Computed values

r2SCAN predicts that K5La4Si4O16F (space group I-4) (at 300 K) has a median phonon MFP for thermal transport of 20 nm, a median group speed of heat-conducting phonon modes of 2.8 km s⁻¹ and a thermal-conductivity-weighted median phonon lifetime of 6.0 ps.